Computed values

Q: What does r2SCAN+rVV10 give for SrPdTe (P63/mmc)?
A: The C11 is 129 GPa, the C12 is 74.2 GPa, the C13 is 29.7 GPa, the C33 is 73.8 GPa and the C44 is 26.5 GPa.

Q: What does MACE-MPA-0 (machine-learned potential) give for monoclinic CoIrMo (P21/m)?
A: The G_VRH is 143.6 GPa, the E_Hill is 367.5 GPa, the Poisson's ratio (Voigt–Reuss–Hill average) is 0.280, the longitudinal wave velocity of the polycrystalline aggregate is 5.743 km/s, the transverse sound velocity v_t of the polycrystalline aggregate is 3.176 km/s and the Debye temperature from elastic constants is 442.5 K.

Q: What does r2SCAN with HSE06 band edges give for Ca(Y) in Gd2S3-type yttria (4c site (0.18, 0.25, 0.2))?
A: The PL FWHM (300 K, electron capture, initial charge 0) is 0.74 eV.

Task: estimate the r2SCAN+rVV10 result for monoclinic C6H4O2NI (P21).
Answer: E_above_hull 500 meV per atom, cohesive energy per atom 4.84 eV/atom, ρ_calc 2.40 g cm⁻³ and energy of formation including the spin-orbit interaction -0.009 eV/atom

Q: What does r2SCAN+rVV10 give for trigonal PaInLiCl6 (P-31c)?
A: The saturation magnetic polarisation J_s is 0.044 T.

Task: estimate the r2SCAN+rVV10 result for the (1 1 0) face of orthorhombic Hg2MgTe3 (Cmc21) (top layer MgHgTe2, then Hg2Te2, from the bulk band edges).
Answer: surface ionization potential (IP) 5.29 eV

Q: What does r2SCAN give for Ag3Au8In (P2/m)?
A: The average net Bader charge per Ag atom is 0.22 e, the average net Bader charge per Au atom is -0.19 e and the average net Bader charge per In atom is 0.88 e.

Q: What does r2SCAN give for monoclinic BiBaBS4 (P21/m)?
A: The main component V_zz of the EFG tensor at Ba is 6.12 ×10²¹ V/m², the (V_xx − V_yy)/V_zz at the Ba site is 0.15, the Ba quadrupolar coupling magnitude is 34.9 MHz, the highest ν_NQR(Ba) is 17.5 MHz, the main component V_zz of the EFG tensor at Bi is 25.2 ×10²¹ V/m² and the (V_xx − V_yy)/V_zz at the Bi site is 0.34.

Task: estimate the r2SCAN result for tetragonal Al2RhFe (I4/mmm).
Answer: reflectance at 450 nm 44 %, reflectance at 550 nm 56 %, reflectance at 633 nm 59 % and reflectance at 650 nm 60 %

Task: estimate the LDA result for an ultrathin sheet of NbSeTe (bilayer, 180° twist, Se on top of Nb).
Answer: D(E) averaged from about 0.2 eV below to about 0.2 eV above E_F 1.030 states/eV per atom

Q: What does revPBE give for orthorhombic VAg2I3O11 (Pbca)?
A: The formation energy is -0.53 eV/atom.

Q: What does r2SCAN+rVV10 and r2SCAN give for La4Bi2S9 (Pnma)?
A: The average ħω_LO is 33 meV.

Q: What does r2SCAN+rVV10 give for SrHg (110)/SrF2 (110)?
A: The shortest distance across the interface is 2.58 Å and the interface dipole potential step ΔV is 2.12 eV.

Q: What does PET-OMAD-S (machine-learned potential) give for BeZnGe2N4 (Aem2)?
A: The G_VRH is 110.1 GPa, the E_Hill is 274.0 GPa, the largest normal-mode wavenumber at the simulation cell's Brillouin-zone center is 775.3 cm⁻¹, the energy relative to the ordered I-4 structure is 47.48 meV per atom, the Poisson's ratio (Voigt–Reuss–Hill average) is 0.245 and the longitudinal wave velocity of the polycrystalline aggregate is 7.642 km/s.

Task: estimate the r2SCAN result for the Mössbauer hyperfine parameters of 119Sn in orthorhombic Sn4CuBa (Cmcm).
Answer: mean isomer shift δ with respect to CaSnO3 or SnO2 2.51 mm/s

Q: What does r2SCAN give for Rh2FeGa (P4/mmm)?
A: The unscreened Drude plasma energy is 2.66 eV, the lowest unscreened intraband plasma energy over electric-field directions is 2.30 eV, the energy of the lowest plasmon mode is 19.33 eV, the solar-weighted absorptance of an optically thick sample is 44 %, the T_vis of a 10 nm film is 16 % and the spectral width of the indefinite-permittivity range is 0.00 eV.